Computed values

- Rb₂SnTe₂ (Cmc2₁, No. 36): r2SCAN+rVV10 field gradient Vzz (Sn) -15.9 ×10²¹ V/m², field gradient's asymmetry (Sn) 0.23
- AuAg2 (Immm), Cd substituting for Au, 1 in 9: DFT (r2SCAN) lattice constant a 2.876 Å, lattice constant b 4.180 Å, lattice constant c 8.702 Å, mean distance from the doped site to its 12 nearest neighbours 2.917 Å, change in volume per atom 0.621 %
- CuAl₂CrTi₂S₈ (Cm, No. 8), at 600 K: DFT (r2SCAN) lattice thermal conductivity (a) 3.9 W/(m K), lattice thermal conductivity (b) 3.9 W/(m K), lattice thermal conductivity (c) 3.8 W/(m K)
- K₂Ag₂GeS₄ (Fddd, No. 70): DFT (r2SCAN) electronic permittivity 4.78, ionic permittivity 6.28, refractive index 2.19, birefringence 0.152, reflectance below the gap 0.139, electronic polarisability 29.9 Å³ per formula unit
- BaBe2SnCl8 (R-3): r2SCAN+rVV10 electron density of states mass 4.3 m_e, effective density of conduction states at 300 K 2.2e+20 per cm³, distance to the next conduction band 0.00 eV, hole mass 3.3 m_e, hole density of states mass 8.8 m_e, effective density of valence states at 300 K 6.6e+20 per cm³
- Hg₃Se₂Cl₂ (I2₁3, No. 199), Cr atom occupying a Hg lattice site (Cr_Hg): r2SCAN+rVV10 with HSE06 band edges (remark: further charges may be stable) unpaired electrons (charge +1) 3
- Na₃AsS₃ (P2₁3, No. 198), Ge atom occupying an As lattice site (Ge_As): r2SCAN with HSE06 band edges unpaired electrons (charge +1) 0.00, unpaired electrons (charge 0) 1, unpaired electrons (charge -1) 0.00
- MgSc₂S₄(110) (Fd3̄m)/CaMg₂Sb₂(101̄1) (P3̄m1) heterojunction: r2SCAN+rVV10 with HSE06 band edges valence offset (film less substrate) -2.37 eV, conduction offset (film less substrate) -0.93 eV